Calculations on Y8C3O (space group R-3m, no. 166) with r²SCAN yield a resistivity at 300 K of 46.0 μΩ cm.
Calculations on the SiC2N4(110)/Si3Ge(112) [diamond structure (110)] heterointerface with r²SCAN+rVV10 with HSE06 band edges yield a valence offset (film less substrate) of -1.96 eV and a conduction offset (film less substrate) of 2.78 eV.
With r²SCAN+rVV10 with HSE06 band edges, we obtain for a H monovacancy (VH) in PbC12N4H10Br2 (space group P-1, no. 2) (site 2i at 0.16 0.52 0.84, in equilibrium with the phases into which the crystal would decompose) a formation energy with Fermi level in mid gap of 1.53 eV.
With PBEsol, we obtain for stannite-type Cu2ZnSiTe4 (+2.4% biaxial strain in the (100) plane, other dimensions held) a lowest optical phonon at the zone centre (negative if imaginary) of 57.11 cm⁻¹.
Calculations on In2RuO6 (space group P42/mnm) with r²SCAN yield a density of 6.46 g/cm³, an energy above competing phases of 81 meV/atom, a cohesive energy of 4.48 eV/atom and a states at Fermi level of 0.25 per eV per atom.
Calculations on Au hopping between interstitial positions in 4H-SiC (charge state -1) with r²SCAN (remark: this method missed its lab check) yield a migration barrier (within the (0 0 1) plane) of 1.56 eV.
Calculations on Ce3PrNd2N6 (space group C2/m, no. 12) with r²SCAN yield a volume of 16.7 Å³ per atom.
Calculations on BaAc2NpN5 (space group Immm) with HSE06 yield a theoretical least direct gap of 1.47 eV, a theoretical band gap with spin-orbit coupling of 1.03 eV and a theoretical least direct gap with spin-orbit coupling of 1.35 eV.
With r²SCAN, we obtain for RbAcGeO4 (space group P21/m) a nearest neighbours (Ge–O) of 1.75 Å, a nearest neighbours (Ac–O) of 2.51 Å and a nearest neighbours (Rb–O) of 2.96 Å.
Calculations on Pd2Pt4Bi (space group C2/m, no. 12) with r²SCAN yield a plasma frequency of 3.73 eV, a rms Fermi velocity of 3.24 ×10⁵ m/s, a resistivity times mean free path of 12.9 ×10⁻¹⁶ Ω m², a lowest plasma frequency of 3.24 eV, a highest plasma frequency of 4.14 eV and a resistivity times mean free path along best axis of 10.2 ×10⁻¹⁶ Ω m².
With HSE06, we obtain for NaAgF5 (space group C2/c, no. 15) a theoretical band gap of 0.00 eV.
Calculations on Ra3Nb2VO9 (space group P-3m1, no. 164) with r²SCAN+U yield an electron density of states mass of 3.3 m_e, an effective density of conduction states at 300 K of 1.5e+20 per cm³, a distance to the next conduction band of its spin of 0.03 eV, a hole mass of 2.5 m_e, a hole density of states mass of 5.6 m_e and an effective density of valence states at 300 K of 3.4e+20 per cm³.
With r²SCAN, we obtain for Ca2Au6Sn (space group P-3m1, no. 164) a bulk modulus of 88 GPa.
With r²SCAN, we obtain for Ag3GeO4 (space group P-43n, no. 218) a colour CIELAB (L*) of 43, a colour CIELAB (a*) of 2, a colour CIELAB (b*) of -2 and a colour CIELAB (C*) of 3.
With r²SCAN+rVV10, we obtain for Cu3Sn(100) covered by PtSi(011) a work of separation of 2.09 J/m², a shortest distance across of 2.25 Å and a contact potential of 0.32 eV.
Calculations on Ti4RuPd (space group P4/mmm, no. 123) (-1% biaxial strain in the (001) plane) with HSE06 yield a lowest optical phonon at the zone centre (negative if imaginary) of 106.8 cm⁻¹.
With r²SCAN+rVV10, we obtain for SrTa4O11(10-12) covered by Ni3Se2(01-12) a shortest distance across of 1.89 Å and an interface dipole of -0.825 eV.
Calculations on Sr3Al2O6 (space group I4/mmm, no. 139) (at 600 K) with r²SCAN yield a lattice thermal conductivity of 4.6 W/(m K), an isotopically pure lattice thermal conductivity of 4.6 W/(m K), a lattice thermal conductivity in 100 nm grains of 3.9 W/(m K), a lattice thermal diffusivity of 1.5 mm²/s, an isochoric heat capacity of 3.00 MJ/(m³ K) and a heat capacity weighted anharmonic linewidth percent of frequency of 4.1.
Calculations on Zr5Ir6In (space group Immm) with r²SCAN yield a states at Fermi level with spin-orbit coupling of 0.61 per eV per atom.
Calculations on CuGa3P2S2 (space group P-4m2, no. 115) with PBEsol yield a theoretical smallest direct gap of 0.682 eV.
With r²SCAN, we obtain for Cs2AgLuF6 (space group Fm-3m, no. 225) a mean Bader basin volume (Cs) of 33.7 Å³, a mean Bader basin volume (Ag) of 19.2 Å³, a mean Bader basin volume (Lu) of 11.5 Å³ and a mean Bader basin volume (F) of 15.6 Å³.
Calculations on Ge/Si0.1875Ge0.8125 on Si0.1875Ge0.8125(110) with HSE06 + SOC yield an electron barrier from the first layer into the second of 0.0821 eV, a hole barrier from the first layer into the second of 0.196 eV, a theoretical first layer's gap of 0.662 eV and a theoretical second layer's gap of 0.940 eV.
Calculations on BaPb2Co3Ge3O12 (space group P63, no. 173) with r²SCAN+U (remark: the magnetic order is undecided) yield a largest atomic moment of 2.49 μB, a magnetisation of 0.00 T and a lead of parallel spins over the best other order of -1 meV per magnetic atom.
With r²SCAN with HSE06 band edges, we obtain for a Mn atom occupying a Ni lattice site (MnNi) in Ta2Ni3S8 (space group Pbam, no. 55) (site 4g at 0.15 0.27 0) a zero phonon line (hole capture at charge 0) of 0.56 eV.